DFT results

1. Y5Ni2Cu (I4/mcm): DFT (r2SCAN) mean Bader charge (Y) 1.25 e, mean Bader charge (Ni) -2.05 e, mean Bader charge (Cu) -2.13 e